Calculated properties

[self-consistent phonons (a learned potential corrected by r²SCAN, on DFT's structure as the potential relaxed it when warm)] ScCuSn in P63mc, temperature: 300: SCPH vibrational entropy S_vib at 300 K (r2SCAN-corrected potential) = 101.4 J/(mol K), minimum T with no imaginary phonon modes (SCPH + r²SCAN-corrected MLIP) = 0.0 K, lattice anharmonicity σ at 300 K (SCPH with an r²SCAN-corrected force field, zero-point effects omitted) = 0.19
[self-consistent phonons (a learned potential corrected by r²SCAN+rVV10, on DFT's structure as the potential relaxed it when warm)] SnAl₂Sb₂ in Pnma, temperature: 300: SCPH vibrational entropy S_vib at 300 K (r2SCAN-corrected potential) = 173.5 J/(mol K), minimum T with no imaginary phonon modes (SCPH + r²SCAN-corrected MLIP) = 0.0 K
[self-consistent phonons (a learned potential corrected by r²SCAN, on DFT's structure as the potential relaxed it when warm)] BiSrO₂I in Cmcm, temperature: 300: SCPH vibrational entropy S_vib at 300 K (r2SCAN-corrected potential) = 169.0 J/(mol K), minimum T with no imaginary phonon modes (SCPH + r²SCAN-corrected MLIP) = 0.0 K
[self-consistent phonons (a learned potential corrected by r²SCAN, on DFT's structure as the potential relaxed it when warm)] Hf3Pt3ZnSb2 in Imm2, temperature: 300: SCPH vibrational entropy S_vib at 300 K (r2SCAN-corrected potential) = 338.4 J/(mol K), minimum T with no imaginary phonon modes (SCPH + r²SCAN-corrected MLIP) = 0.0 K, lattice anharmonicity σ at 300 K (SCPH with an r²SCAN-corrected force field, zero-point effects omitted) = 0.15
[self-consistent phonons (a learned potential corrected by r²SCAN, on DFT's structure as the potential relaxed it when warm)] Zn₂MgN₂ in P3̄m1, temperature: 300: SCPH vibrational entropy S_vib at 300 K (r2SCAN-corrected potential) = 112.5 J/(mol K), minimum T with no imaginary phonon modes (SCPH + r²SCAN-corrected MLIP) = 0.0 K
[self-consistent phonons (a learned potential corrected by r²SCAN+rVV10, on DFT's structure as the potential relaxed it when warm)] LiAt in Fm3̄m, temperature: 300: SCPH vibrational entropy S_vib at 300 K (r2SCAN-corrected potential) = 91.4 J/(mol K), minimum T with no imaginary phonon modes (SCPH + r²SCAN-corrected MLIP) = 0.0 K